Calculated properties

## Cs4Sb3P3 [Cm]
DFT-PBE results
volume of the unit cell: 915.0 Å³
number of formula units Z: 2

## HgZn2Te3 [Imm2]
optB88-vdW results
volume of the unit cell: 378.0 Å³
number of atoms in the cell: 12

## hexagonal titanium diboride
rVV10 results
volume of the unit cell (Z = 1): 25.77 Å³

## WMo2Ru3 [P-6m2]
DFT-r2SCAN results
volume of the unit cell: 87.91 Å³
number of atoms in the cell: 6

## IF3 (iodine trifluoride) [Cmc21]
PET-MAD-S 1.6+D3(BJ) (machine-learned potential) results
remark: doubtful: it relaxed to a cell whose proportions differ from the given one's by over 8%
volume of the unit cell (Z = 4): 270.7 Å³
volume per atom: 16.92 Å³

## BaCaF2 [R-3m]
PBEsol0 results
volume of the unit cell (hexagonal axes, 12 atoms): 305.8 Å³

## Tl3Cd2Cl7 [I4/mmm]
DFT-r2SCAN results
volume of the unit cell: 699.9 Å³
number of formula units Z: 2

## rock-salt zinc oxide [Fm-3m]
SevenNet-l3i5 (machine-learned potential) results
volume of the unit cell (8 atoms): 81.63 Å³
volume per atom: 10.20 Å³

## CoNiF4 [Cmmm]
MACE-MPA-0 (machine-learned potential) results
volume of the unit cell: 142.6 Å³
number of atoms in the cell: 12

## Ra2ZrSnO6 [Fm-3m]
DFT-r2SCAN results
volume of the unit cell: 596.8 Å³
number of formula units Z: 4
volume per atom: 14.92 Å³

## Y4Fe4BC3 [I4mm]
DFT-HSE06 results
volume of the unit cell (Z = 2): 367.1 Å³

## GaNO4 [I-4]
SevenNet-0 (machine-learned potential) results
volume of the unit cell: 145.8 Å³
number of atoms in the cell: 12

## HfSi5C5Sn [P3m1]
DFT-PBEsol results
volume of the unit cell: 154.8 Å³
number of atoms in the cell: 12

## CaY3Bi4 [P2/c]
DFT-PBEsol results
volume of the unit cell (16 atoms): 495.2 Å³

## ZnTe (zinc telluride) [P6422]
PBE+D3(BJ) results
volume of the unit cell (6 atoms): 153.5 Å³
volume per atom: 25.58 Å³

## Cd6Co [R-3]
DFT (LDA) results
volume of the unit cell (hexagonal axes, 21 atoms): 374.7 Å³
volume per atom: 17.84 Å³

## Sn3Si6C [Imm2]
DFT-PBEsol results
volume of the unit cell: 430.6 Å³
number of formula units Z: 2

## NaAg2InCl6 [R3]
DFT-PBEsol results
volume of the unit cell (hexagonal axes, 30 atoms): 707.5 Å³

## In3Al2P3As2 [Imm2]
r2SCAN+rVV10 results
volume of the unit cell: 485.4 Å³
number of formula units Z: 2
volume per atom: 24.27 Å³

## CmCoGa [P-62m]
DFT-r2SCAN results
volume of the unit cell: 162.9 Å³
number of atoms in the cell: 9

## TiRuIr6 [P4/mmm]
DFT-r2SCAN results
volume of the unit cell (8 atoms): 113.5 Å³

## In4GeSb2Te [I-4]
DFT-r2SCAN results
volume of the unit cell (16 atoms): 543.5 Å³

## Ge3SiC4 [Pm]
DFT-r2SCAN results
volume of the unit cell: 97.37 Å³
number of atoms in the cell: 8

## Rb2PtI2Cl4 [I4/mmm]
r2SCAN+rVV10 results
volume of the unit cell (18 atoms): 552.1 Å³
volume per atom: 30.67 Å³

## LaPd5Al2 [I4/mmm]
DFT-r2SCAN results
volume of the unit cell (16 atoms): 264.2 Å³

## cubic mercury telluride [F-43m]
HSE06+D3 results
volume of the unit cell: 268.2 Å³
number of formula units Z: 4

## Lu2CdO4 [Fd-3m]
DFT-r2SCAN results
volume of the unit cell: 824.9 Å³
number of atoms in the cell: 56
volume per atom: 14.73 Å³

## Sn2Cd3STe4 [R3m]
DFT-HSE06 results
volume of the unit cell (hexagonal axes, 30 atoms): 1072 Å³

## Ta4ReC4 [I4/m]
DFT-r2SCAN results
volume of the unit cell (Z = 2): 211.7 Å³
volume per atom: 11.76 Å³

## SrIrGe2 [R-3m]
OFR2 results
volume of the unit cell (hexagonal axes): 249.8 Å³
number of formula units Z: 3
volume per atom: 20.81 Å³

## Sn7C [P-43m]
GFN1-xTB (tight binding) results
volume of the unit cell (Z = 1): 224.5 Å³
volume per atom: 28.07 Å³

## TiVC [I-42d]
DFT-r2SCAN results
volume of the unit cell: 288.0 Å³
number of formula units Z: 8
volume per atom: 12.00 Å³